{"compound": "CaBiSeS", "space_group": "R3m", "method": "PBEsol", "cell volume V (hexagonal axes) [Å³]": 306.7, "number of atoms in the cell": 12}
{"compound": "Ti", "space_group": "Fm-3m", "method": "spline MEAM (force field)", "volume of the unit cell (4 atoms) [Å³]": 71.30}
{"compound": "Na2NiAl10O17", "space_group": "R3m", "method": "r²SCAN", "unit cell volume (hexagonal axes, Z = 3) [Å³]": 920.7}
{"compound": "titanium oxide (TiO₂)", "space_group": "Pnma", "method": "PBEsol", "unit cell volume (Z = 4) [Å³]": 198.6}
{"compound": "cesium cadmium antimonide (CsCdSb)", "space_group": "P2₁3", "method": "r²SCAN", "unit cell volume [Å³]": 483.1, "number of formula units Z": 4, "volume per atom [Å³]": 40.26}
{"compound": "F20 N1 Ta3 Zn4", "space_group": "C2/m", "method": "r²SCAN", "volume of the unit cell (56 atoms) [Å³]": 871.9}
{"compound": "As2 F2 O6 Se1", "space_group": "P3̄", "method": "LDA", "volume of the conventional unit cell [Å³]": 147.8, "number of formula units Z": 1, "volume per atom [Å³]": 13.43}
{"compound": "Cu2 Mg1 S2 Se1 Si1 Te1", "space_group": "Cc", "method": "PET-OMat-S (machine-learned potential)", "unit-cell volume [Å³]": 713.7, "number of atoms in the cell": 32}
{"compound": "Cl12 Cs4 Ir1 Sb1", "space_group": "P4/mmm", "method": "r2SCAN+rVV10", "cell volume (18 atoms) [Å³]": 526.5}
{"compound": "potassium tin fluoride (K₂SnF₆)", "space_group": "P3̄1m", "method": "HSE06", "unit-cell volume (Z = 1) [Å³]": 163.5}
{"compound": "Zr-Co-Ni-Pt compound Zr₈Co₂NiPt", "space_group": "P422", "method": "EAM (force field)", "cell volume (Z = 1) [Å³]": 225.5}
{"compound": "hexagonal-diamond Ge", "method": "PBEsol", "cell volume V (4 atoms) [Å³]": 91.34}
{"compound": "Pt-Cu compound Pt₃Cu₂", "space_group": "C2/m", "method": "EAM (force field)", "unit cell volume [Å³]": 137.2, "number of formula units Z": 2}
{"compound": "CeHg", "space_group": "Pm-3m", "method": "PBEsol", "unit cell volume (2 atoms) [Å³]": 52.56}
{"compound": "Br4 C1 N2 S3", "space_group": "Pna2₁", "method": "HSE06+D3(BJ)", "cell volume (Z = 4) [Å³]": 931.9, "volume per atom [Å³]": 23.30}
{"compound": "indium tin bromide (InSnBr₃)", "space_group": "Pnma", "method": "LDA", "volume of the unit cell [Å³]": 602.3, "number of atoms in the cell": 20, "volume per atom [Å³]": 30.11}
{"compound": "Hg1 Li2 S2 Se2 Sn1", "space_group": "Fmm2", "method": "HSE06", "conventional cell volume (32 atoms) [Å³]": 783.0}
{"compound": "yttrium carbide (Y₄C₅)", "space_group": "Pbam", "method": "r²SCAN", "unit cell volume (18 atoms) [Å³]": 289.6}
{"compound": "copper silver germanide (CuAgGe)", "space_group": "Pnma", "method": "r²SCAN", "unit cell volume (12 atoms) [Å³]": 190.3}
{"compound": "Cl1 Mn2 P1", "space_group": "P4mm", "method": "rev-vdW-DF2", "volume of the conventional unit cell (Z = 1) [Å³]": 76.45, "volume per atom [Å³]": 19.11}
{"compound": "Li-Ir-Al compound Li₃IrAl₂", "space_group": "P3̄m1", "method": "r²SCAN", "unit cell volume [Å³]": 86.58, "number of atoms in the cell": 6}
{"compound": "magnesium cadmium fluoride (MgCd₃F₈)", "space_group": "Pm3̄m", "method": "PBEsol", "volume of the conventional unit cell [Å³]": 148.1, "number of formula units Z": 1}
{"compound": "platinum gold tin germanide (PtAuSnGe₇)", "space_group": "P1", "method": "PET-OMat-S (machine-learned potential)", "volume of the unit cell [Å³]": 198.7, "number of formula units Z": 1}
{"compound": "barium calcium silicide (Ba₂CaSi₆)", "space_group": "R3̄", "method": "PBEsol", "unit cell volume (hexagonal axes, Z = 3) [Å³]": 634.2}